Calculated properties

PBEsol, Reuss's bound at 300 K predicts that intermetallic MoZn$_{9}$ in #166 has a PBEsol Reuss bulk modulus K$_{R}$ at 300 K of 104.7 GPa. PET-MAD-S 1.6 (machine-learned potential) predicts that A-La$_{2}$O$_{3}$ (ε_[0001] = -1.2%, uniaxial) has an E$_{strain}$ of 0.517 meV per atom and a stress along the uniaxial loading direction (positive for tension) of -0.872 GPa.